Calculated properties

Ra$_2$MnNpO$_6$ (space group No. 225)
functional: r2SCAN+U
Mn-projected spin moment magnitude from a calculation with spin-orbit coupling: 4.16 μB
Np-projected spin moment magnitude from a calculation with spin-orbit coupling: 1.19 μB
net spin moment μ$_S$ from a spin-orbit calculation: 5.93 μB per formula unit

NaCaPuF$_6$ (space group No. 143)
functional: r2SCAN meta-GGA
Pu-projected spin moment magnitude from a calculation with spin-orbit coupling: 4.29 μB

UTl2KBr8 (space group #10)
functional: r2SCAN+rVV10
U-projected spin moment magnitude from a calculation with spin-orbit coupling: 1.11 μB

K$_2$Sc$_2$NpO$_6$ (space group No. 12)
functional: r2SCAN meta-GGA
Np-projected spin moment magnitude from a calculation with spin-orbit coupling: 2.42 μB

CePu$_2$Br$_8$ (space group No. 8)
functional: r2SCAN+U
Ce-projected spin moment magnitude from a calculation with spin-orbit coupling: 1.12 μB
Pu-projected spin moment magnitude from a calculation with spin-orbit coupling: 5.02 μB

CoPt$_4$ (space group No. 87)
functional: r2SCAN meta-GGA
Co-projected spin moment magnitude from a calculation with spin-orbit coupling: 2.25 μB
Pt-projected spin moment magnitude from a calculation with spin-orbit coupling: 0.32 μB
net spin moment μ$_S$ from a spin-orbit calculation: 3.36 μB per formula unit

HfTi$_2$Se$_4$ (space group No. 12)
functional: r2SCAN meta-GGA
Ti-projected spin moment magnitude from a calculation with spin-orbit coupling: 0.88 μB